Computed values

crystal; space group; functional; net moment [μB/atom]
Cs2SnI4Br2; I4/mmm; r²SCAN+rVV10; 0.00
NaScTi2O6; Pc; r²SCAN; 0.00
Ca2ZrTe4; Cmmm; r²SCAN; 0.00
Cs3H2(SH); Pmm2; r²SCAN+rVV10; 0.00